{"compound": "monoclinic InGaAl6As8", "space_group": "Cm", "method": "PBEsol", "unit cell volume (32 atoms) [Å³]": 751.9}
{"compound": "orthorhombic Lu7Ir2Se2", "space_group": "Imm2", "method": "PBE", "unit cell volume (Z = 2) [Å³]": 518.8, "volume per atom [Å³]": 23.58}